Calculated properties

1. AgAl$_3$AsPS$_2$ (Pmc2$_1$, No. 26): r²SCAN electron mass in the lightest direction 0.27 mₑ, electron mass in the heaviest direction 3.39 mₑ, electrons' distance to the next band at their edge 0.38 eV, electrons' least distance to the next band, among the states near their edge 0.14 eV, distance from the electrons' edge to the other spin's 0.00 eV, hole mass in the lightest direction 0.31 mₑ
2. Y$_2$Te$_3$ (Immm, No. 71): a calculation of effective masses (r²SCAN on HSE06+D3's structure, without spin-orbit coupling) electron mass in the lightest direction 0.20 mₑ, electron mass in the heaviest direction 1.00 mₑ, density-of-states mass of the electrons 0.44 mₑ, electrons' distance to the next band at their edge 1.45 eV, electrons' least distance to the next band, among the states near their edge 0.95 eV, distance from the electrons' edge to the other spin's 0.00 eV